First-principles data

Crystal, Symmetry, Method, Formation energy [eV per atom]
Cu2InAlSe4, I-42m, PET-OMat-S (machine-learned potential), -0.53
cadmium zinc selenide Cd₄ZnSe₅, R3m, r²SCAN+rVV10, -0.73